Simulation summary

Ta8Ge3C (space group P422) by PBEsol => lowest optical-branch frequency at the BZ center (negative for an imaginary mode) 72.10 cm^-1
ZnCuBa2O4 (space group P4/mmm) by r2SCAN+U => highest spin moment in any atom-centred sphere 0.57 Bohr magnetons
VTe2 contact to ML α-In2Se3 (tetrahedral In down) by r2SCAN+rVV10 => unrelaxed interfacial cleavage energy 0.239 J m-2, sheet-to-surface distance 3.631 Å, contact work function 4.827 eV, vacuum level (VL) shift due to the added sheet 1.367 eV
Ba2Fe(BO3)2 (space group P-1) by r2SCAN+U => principal EFG component V_zz at the B site 2.62 ×10²¹ V/m², electric field gradient asymmetry η at the boron nucleus 0.10, magnitude of e²qQ/h at the B site 2.57 MHz, highest zero-field quadrupole resonance frequency of the B nuclei 1.29 MHz
InTeS (space group P21), temperature: 900, bands: hse06, carriers: electrons, doping: 19 by phonons at Γ and the response to a field (r2SCAN+rVV10) => relative permittivity ε_r (static, AMSET input) 11.8, effective polar-optical-phonon (POP) energy 14 meV
ZnCaBa(110) surface (space group P4/mmm), 10.9 Å thick film by PET-OMAD-S (machine-learned potential) => γ_surf 0.3 J m-2
K3AgZn2F9 (space group P-3m1) by r²SCAN => worst-axis ρ_0λ 292 ×10⁻¹⁶ Ω m², current spin polarisation P -100 %
SnAgMg2 (space group P4/mmm) by r²SCAN => Ag 4d orbital occupancy per atom 9.8, Ag 4d-band center vs. E_F (occupied states) -5.36 eV, Sn 5s orbital occupancy per atom 1.8, Sn 5s-band center vs. E_F (occupied states) -7.55 eV, Sn 5p orbital occupancy per atom 3.9, Sn 5p-band center vs. E_F (occupied states) -2.91 eV